| Crystal | Symmetry | System | Method | Result |
|---|---|---|---|---|
| monoclinic Al<sub>2</sub>Zn<sub>3</sub>Ag<sub>3</sub> | C2/m | - | DFT-r2SCAN | λ at the reflectance dip 620 nm; R at the reflectance dip 69 % |
| tetragonal Hg<sub>2</sub>CdMgSe<sub>4</sub> | I-42m | -1.6% [100] uniaxial strain | DFT-r2SCAN | frequency of the lowest Γ-point optical mode (negative values denote imaginary frequencies) 21.85 1/cm |